{"compound": "SrBi4S7", "space_group": "Cm", "method": "r2SCAN+rVV10", "formation enthalpy [eV per atom]": -0.77}
{"compound": "SrPt4B4", "space_group": "I4/m", "method": "r²SCAN", "formation enthalpy [eV per atom]": -0.47}
{"compound": "Sr2CoRuSi2", "space_group": "P-4m2", "method": "r2SCAN+rVV10", "formation enthalpy [eV per atom]": -0.51}
{"compound": "NaAg2AlF6", "space_group": "R-3", "method": "RPA@r2SCAN", "formation enthalpy [eV per atom]": -2.61}
{"compound": "BiNbO4", "space_group": "P3121", "method": "r²SCAN", "formation enthalpy [eV per atom]": -2.15}
{"compound": "FrSr2AtO6", "space_group": "R3", "method": "r²SCAN", "formation enthalpy [eV per atom]": -1.67}
{"compound": "Rb2Ce2USe6", "space_group": "C2/m", "method": "r2SCAN+rVV10", "formation enthalpy [eV per atom]": -1.87}
{"compound": "SrYCuSe3", "space_group": "P21/m", "method": "r2SCAN+rVV10", "formation enthalpy [eV per atom]": -1.79}